LaAuGe [P6₃mc, No. 186] by r2SCAN -> superconducting Tc (mu* = 0.10) 0.00 K, superconducting Tc (mu* = 0.16) 0.00 K
MoCo2B4 [Immm] by r2SCAN -> superconducting Tc (mu* = 0.10) 0.00 K, superconducting Tc (mu* = 0.16) 0.00 K
Nb5Cu4Si4 [I4/m] by r2SCAN -> superconducting Tc (mu* = 0.10) 0.00 K, superconducting Tc (mu* = 0.16) 0.00 K